DFT results

When Ba3LaC4 (I4/mmm) is calculated with MACE-MPA-0 (machine-learned potential) (remark: doubtful: it relaxed to a cell whose proportions differ from the given one's by over 8%), the softest optical mode frequency at q = 0 (negative if unstable) is -46.54 1/cm. When Ag3In (Pmm2) is calculated with r2SCAN meta-GGA, the Ag 4d orbital occupancy per atom is 9.8, the normalized first moment of the occupied Ag 4d projected density of states about EF is -5.06 eV, the In 5s orbital occupancy per atom is 1.3, the normalized first moment of the occupied In 5s projected density of states about EF is -6.06 eV, the In 5p orbital occupancy per atom is 2.6 and the normalized first moment of the occupied In 5p projected density of states about EF is -3.47 eV. When antiperovskite Ba3SnO (Pm-3m) (+3.6% biaxial strain in the (110) plane) is calculated with r2SCAN meta-GGA, the theoretical density is 5.268 g/cc, the ⟨dNN⟩ is 2.982 Å, the minimum distance from Sn to its nearest neighbors is 3.799 Å, the longest Sn–X distance (X = first-shell neighbor) is 4.005 Å and the out-of-plane strain ε⊥ for the (110) orientation is -1.734 %. We ran r2SCAN meta-GGA on Ca3NF3 (Pm-3m) (T = 300 K) and found that its median free path ℓ of the phonons that carry heat is 29 nm, its v_median of heat-carrying phonons is 3.7 km s⁻¹ and its median lifetime of heat-carrying phonons is 9.0 ps. We ran r2SCAN meta-GGA on LaY2MgAu4 (R-3m) and found that its imaginary part of the interband dielectric function at 0.5 eV is 69, its imaginary part of the interband dielectric function at 0.75 eV is 64, its imaginary part of the interband dielectric function at 1 eV is 52, its imaginary part of the interband dielectric function at 1.25 eV is 37, its imaginary part of the interband dielectric function at 1.5 eV is 27 and its imaginary part of the interband dielectric function at 2 eV is 12. We ran HSE06 hybrid DFT on the (110) MgZn3Te4 surface (I-42m) (top layer Zn2Te, then Te, from the bulk band edges) and found that its surface EA is 3.44 eV. When LiCa2IrO6 (P21/c) is calculated with r2SCAN meta-GGA, the cohesive energy with SOC is 4.94 eV/atom. We ran r2SCAN meta-GGA on the (021) La3Pd3Al surface (Cmcm) and found that its vacuum work function is 2.68 eV.